compound; symmetry; theory; mean Bader charge (Y) [e]; mean Bader charge (In) [e]
Y3In5; Cmmm; r2SCAN; 1.41; -0.85